Computed values

titanium dioxide (P4_2/nmc) was studied in DFT (PBE), where its mean electronic relative permittivity equals 7.859, its long-wavelength refractive index (mean over directions) equals 2.803 and its birefringence (extraordinary less ordinary index) equals -0.481. Experiment gives TiO2 (anatase, I41/amd) a refractive index of 2.6 (at 589 nm, single value). Experiment gives TiO2 (rutile, P42/mnm) an electronic permittivity of 7.37 (weighted mean over directions) and a size of the birefringence of 0.287 (visible).

Within DFT (PBE), zinc-blende boron phosphide (-1.5% equibiaxial strain in (001)) is found to have a mean electronic relative permittivity of 9.189, a long-wavelength refractive index (mean over directions) of 3.031 and a birefringence (extraordinary less ordinary index) of 0.056. Measurements on unstrained BP (F-43m) find a refractive index of 3.3 (at 496 nm, 298 K, Brewster angle). Measurements on unstrained BP (zinc-blende, F-43m) find an electronic permittivity of 8.2.

hafnia (P4_2/nmc) was studied in DFT (PBE), where its mean electronic relative permittivity equals 5.024. Measurements on HfO2 (phase not stated) find an electronic permittivity of 4 (from refractive index squared).

Nb4Fe3RuSb4 (P-43m) was studied in DFT (PBEsol) (remark: doubtful), where its mean electronic relative permittivity equals 23.84 and its long-wavelength refractive index (mean over directions) equals 4.882.